Calculated properties

r2SCAN+rVV10 run on Tb3Zn2 (space group I4/mmm) finished: crystal density = 8.34 g/cm³, energy relative to competing phases = 19 meV atom⁻¹, density of states at the Fermi level = 0.80 per eV per atom
DFT-r2SCAN run on La2Pt4AuGe3 (space group P-4m2) finished: crystal density = 12.3 g/cm³
DFT-r2SCAN run on LaYSc2Au4Ga4 (space group C2/m) finished: crystal density = 9.424 g/cm³, avg. NN distance r_NN = 2.745 Å, cell length a = 16.17 Å, b = 4.445 Å, unit-cell parameter c = 7.723 Å, interaxial angle β in the conventional cell = 118.5 degrees
DFT-r2SCAN run on Si2C2H3Cl5 (space group P-1) finished: crystal density = 1.78 g/cm³, energy relative to competing phases = 33 meV atom⁻¹, cohesive energy per atom = 4.02 eV atom⁻¹
DFT-r2SCAN run on Ca3ZnZr2Ti2O12 (space group P42) finished: crystal density = 4.65 g/cm³, cohesive energy per atom = 6.43 eV atom⁻¹
r2SCAN+rVV10 run on CdSeS (space group P213) finished: crystal density = 5.46 g/cm³, energy relative to competing phases = 51 meV atom⁻¹, cohesive energy per atom = 2.84 eV atom⁻¹
DFT-r2SCAN run on Hf9Ta7N24 (space group R3) finished: crystal density = 10.91 g/cm³, cohesive energy per atom = 7.27 eV atom⁻¹, density of states at the Fermi level = 0.27 per eV per atom
DFT-r2SCAN run on TaCoSi (space group Pnma) finished: crystal density = 11.38 g/cm³, energy relative to competing phases = -119 meV atom⁻¹, cohesive energy per atom = 6.46 eV atom⁻¹, density of states at the Fermi level = 0.22 per eV per atom